* Pb2Hg2STe3 (R3m): MACE-MPA-0 (machine-learned potential) (remark: without LO-TO splitting) top optical phonon 163 cm-1
* ordered GeTe0.875Se0.125 (R3m): r2SCAN+rVV10 (remark: without LO-TO splitting) top optical phonon 191 cm-1
* BaIn2AgZn (I4mm): HSE06 (remark: without LO-TO splitting) top optical phonon 143 cm-1
* MgS2O6F2 (P-3): r2SCAN+rVV10 (remark: without LO-TO splitting) top optical phonon 1280 cm-1
* PbSiS4 (I-4): LDA (remark: doubtful: it relaxed to a cell whose proportions differ from the given one's by over 8%; without LO-TO splitting) top optical phonon 529 cm-1
* AsTeS3 (P21/c): r2SCAN+rVV10 (remark: has imaginary modes; without LO-TO splitting) top optical phonon 368 cm-1
* Ag2Zr(PO4)2 (P-3): r2SCAN (remark: has imaginary modes; without LO-TO splitting) top optical phonon 1208 cm-1
* Sn2HfSiO6 (R3), (0001) plane strained biaxially by -2%: r2SCAN+rVV10 (remark: without LO-TO splitting) top optical phonon 740 cm-1